trigonal CoGa₅(BO₃)₆ (P321, No. 150) by r2SCAN -> total spin moment per formula unit 0.00 μB
HgZnSe2 (R3m) by rev-vdW-DF2 -> total spin moment 0.00 μB/formula unit
cubic CsKPa₂Se₆ (Fm-3m, No. 225) by r²SCAN+rVV10 -> magnetic moment 0.00 μB per formula unit
rhombohedral NaLa₆OsI₁₂ (R-3, No. 148) by HSE06 -> total magnetic moment per formula unit 0.00 μB
hexagonal ZrV₆Sn₆ (P6/mmm, No. 191) by r2SCAN -> total spin moment 0.80 μB/formula unit
monoclinic ZrV₂O₆ (Cm, No. 8) by r²SCAN+U -> net magnetisation 0.00 μB per formula unit
trigonal Ag₇Ni₂Sn₃ (P3m1, No. 156) by PBEsol -> net moment per formula unit 0.21 μB
orthorhombic MnZnGe₂As₄ (Pmc2₁, No. 26) by r2SCAN -> magnetic moment 0.00 μB/formula unit
triclinic Cu₁₆Zn₇CrSn₈Se₂₄S₈ (P1, No. 1) by r2SCAN (remark: the magnetic order is undecided) -> magnetic moment 3.99 μB per formula unit
Fe2Co3Pt3 (P-4m2) by PBEsol (remark: another spin order may be lower) -> net moment per formula unit 11.86 μB
monoclinic HgNiS₂ (C2/m, No. 12) by r²SCAN+rVV10 -> net magnetic moment 0.00 μB per formula unit
delafossite palladium cobaltate by PBE -> magnetic moment 0.00 μB per formula unit
tetragonal MnInN₂ (I-42d, No. 122) by r2SCAN -> total magnetic moment 4.0 μB/formula unit
tetragonal MnCoNi₆ (P4/mmm, No. 123) by PW91 -> total spin moment per formula unit 8.69 μB
orthorhombic Ra₂Bi₂O₇ (Imma, No. 74) by r²SCAN+rVV10 -> total magnetic moment per formula unit 0.00 μB
Mn2Fe3Ni3 (Pmm2) by r2SCAN -> magnetic moment per formula unit 18.81 μB